Simulation summary

Ge2SSe (Pmn21) (+1.6% biaxial strain in the (010) plane, other dimensions held) was studied in MS2, where its effective mass of electrons equals 0.62 m0.
Within GW (G0W0@r²SCAN), BaGe<sub>2</sub>O<sub>5</sub> (Cmce) is found to have a calculated VBM–CBM gap of 4.6 eV.